Formula  Symmetry  Functional  Remark  Result
ordered CaSe0.25Te0.75  R3m  PET-OMat-S (machine-learned potential)  -  unit cell volume (hexagonal axes, 24 atoms) 1020 Å³
BiCa2Cu2Sb  P-4m2  BEEF-vdW  -  unit cell volume (12 atoms) 300.0 Å³
PbSi3C2Ge2  P3m1  GGA-PBEsol  -  unit cell volume 128.4 Å³; number of formula units Z 1
chalcopyrite AgFeSe2  I-42d  r2SCANh  -  unit cell volume (16 atoms) 388.0 Å³
TiMnFePt  Pmmm  GGA-PBEsol  -  unit cell volume (4 atoms) 53.06 Å³; volume per atom 13.26 Å³
H2SSr2  I4/mmm  PET-MAD-S 1.6 (machine-learned potential)  -  unit cell volume 188.4 Å³; number of atoms in the cell 10
Lu15O56ScZr16  C2  r²SCAN  -  unit cell volume 2760 Å³; number of formula units Z 2
SiBr4  P-43m  PET-OMat-S+D3(BJ) (machine-learned potential)  -  unit cell volume (5 atoms) 177.6 Å³; volume per atom 35.52 Å³
Na5NbO5  C2/c  r²SCAN  -  unit cell volume (44 atoms) 610.7 Å³
RhNiSi3Ge  Pm  GGA-PBEsol  -  unit cell volume (12 atoms) 174.6 Å³
Al4As2GeSe  I-42m  r²SCAN  doubtful: two programs disagree under PBEsol  unit cell volume 372.5 Å³; number of formula units Z 2
Se2V  P-3m1  PBE+D3(BJ)  not the ground state  unit cell volume 56.40 Å³; number of atoms in the cell 3; volume per atom 18.80 Å³